{"formula": "GaSb–20% GaAs solid solution with 10^19.2 cm⁻³ Zn doping, grown at 680 °C (anion share 0.42)", "xc": "Our DFT code (r²SCAN)", "remark": "an upper limit", "log10 of the compensating charge per cm³": 12}
{"formula": "WSe₂ containing 10^17.5 P atoms/cm³, grown at 1025 °C and anion richness 0.5 (0 = anion-poor, 1 = anion-rich)", "xc": "VASP (PBEsol)", "remark": "an upper limit", "log10 of the compensating charge per cm³": 12}
{"formula": "MoSe₂ containing 10^20 Nb atoms/cm³, grown at 1100 °C and anion richness 0.65 (0 = anion-poor, 1 = anion-rich)", "xc": "VASP (PBEsol with hybrid band edges)", "remark": "an upper limit", "log10 of the compensating charge per cm³": 12}
{"formula": "Ge:Ga (N_Ga = 10^20.15 cm⁻³, T_growth = 900 °C)", "xc": "Our DFT code (r²SCAN)", "remark": "an upper limit", "log10 of the compensating charge per cm³": 12}
{"formula": "Cu₂O containing 10^15 Sr atoms/cm³, grown at 690 °C and anion richness 0.8 (0 = anion-poor, 1 = anion-rich)", "xc": "HSE06 defect energies in mass-action equilibrium", "log10 of the compensating charge per cm³": 12.1}
{"formula": "mercury-doped GaAs with a dopant concentration of 10^16.87 cm⁻³, annealed at 500 °C after growth at 930 °C, an anion share of 0 and a hydrogen partial pressure of 10^−2 bar", "xc": "VASP (PBEsol)", "log10 of the compensating charge per cm³": 13.51, "supersaturation [eV]": -0.273}
{"formula": "BP, doped with 10^16.3 cm⁻³ Si, grown at 1100 °C with anion share 1 and 10^−3 bar of hydrogen, annealed at 1100 °C", "xc": "VASP (PBEsol with hybrid band edges)", "log10 of the compensating charge per cm³": 16.23, "supersaturation [eV]": -0.285}
{"formula": "CuI containing 10^16 Li atoms/cm³, grown at 225 °C and anion richness 0.7 (0 = anion-poor, 1 = anion-rich)", "xc": "HSE (33% exact exchange) defect energies in mass action", "remark": "an upper limit", "log10 of the compensating charge per cm³": 12}
{"formula": "CuAlO₂ doped to 10^16 cm⁻³ with magnesium and prepared at a growth temperature of 1100 °C, a copper share of 0.5 and an anion share of 1", "xc": "VASP (PBEsol)", "log10 of the compensating charge per cm³": 16.72, "supersaturation [eV]": -1.83}
{"formula": "4H polytype of SiC containing 10^17.8 Al dopant atoms/cm³ after 1200 °C growth in a 10^−1 bar hydrogen ambient with anion share 1 followed by annealing at 1200 °C", "xc": "Our DFT code (r²SCAN)", "remark": "hydrogen from H2 or its compound with the anion, whichever gives it the lower chemical potential; an upper limit", "log10 of the compensating charge per cm³": 12}
{"formula": "sodium-doped SnS with a dopant concentration of 10^18.15 cm⁻³, annealed at 275 °C after growth at 400 °C, an anion share of 1 and a hydrogen partial pressure of 10^−2.5 bar", "xc": "VASP (PBEsol)", "remark": "hydrogen from H2 or its compound with the anion, whichever gives it the lower chemical potential; an upper limit", "log10 of the compensating charge per cm³": 12}
{"formula": "WSe2, doped with 10^18 cm⁻³ As, grown at 1000 °C with anion share 0.1", "xc": "VASP (PBEsol with hybrid band edges)", "remark": "an upper limit", "log10 of the compensating charge per cm³": 12}
{"formula": "GaAs with 40% GaP, doped with 10^17.15 cm⁻³ Be, grown at 600 °C with anion share 0.7", "xc": "Our DFT code (r²SCAN)", "remark": "an upper limit", "log10 of the compensating charge per cm³": 12}
{"formula": "GaSb containing 10^18.77 Zn atoms/cm³, grown at 520 °C and anion richness 0.5 (0 = anion-poor, 1 = anion-rich)", "xc": "Our DFT code (r²SCAN)", "remark": "an upper limit", "log10 of the compensating charge per cm³": 12}
{"formula": "GaSe, doped with 10^16.55 cm⁻³ Ag, grown at 900 °C with anion share 1", "xc": "Our DFT code (r²SCAN)", "log10 of the compensating charge per cm³": 16.15, "log10 of the solubility per cm³": 17.74, "supersaturation [eV]": -0.284}
{"formula": "AlSb with 45% AlAs, doped with 10^17.4 cm⁻³ Be, grown at 900 °C with anion share 0.25", "xc": "Our DFT code (r²SCAN)", "remark": "an upper limit", "log10 of the compensating charge per cm³": 12}
{"formula": "ZnTe–10% CdTe solid solution with 10^17.5 cm⁻³ As doping, grown at 500 °C (anion share 0)", "xc": "VASP (PBEsol)", "remark": "an upper limit", "log10 of the compensating charge per cm³": 12}
{"formula": "WS₂–25% MoS₂ solid solution with 10^17.5 cm⁻³ P doping, grown at 1025 °C (anion share 0.5)", "xc": "VASP (PBEsol)", "remark": "an upper limit", "log10 of the compensating charge per cm³": 12}
{"formula": "675 °C-annealed MoS₂ with a WS₂ content of 30% and niobium doping of 10^20.7 cm⁻³ (growth conditions: 1100 °C, anion share 0.75, 10^−4 bar hydrogen)", "xc": "VASP (PBEsol with hybrid band edges)", "remark": "hydrogen from H2 or its compound with the anion, whichever gives it the lower chemical potential; an upper limit", "log10 of the compensating charge per cm³": 12}
{"formula": "Ge with 15% Si, doped with 10^19.8 cm⁻³ Ga, grown at 575 °C", "xc": "Our DFT code (r²SCAN)", "remark": "an upper limit", "log10 of the compensating charge per cm³": 12}
{"formula": "silicon doped with 10^20.12 boron atoms/cm³ and 10^19.1 tin atoms/cm³ at a growth temperature of 800 °C", "xc": "VASP (PBEsol)", "remark": "an upper limit", "log10 of the compensating charge per cm³": 12}